DFT results

We ran r2SCAN meta-GGA on substitutional P on the Si site at the TiSi(101)/Si(001) interface (1.69×10¹⁴ cm⁻²) (remark: an idealized interface; this method failed its lab check) and found that its ΦBn is 0.41 eV and its φB,p is 0.37 eV.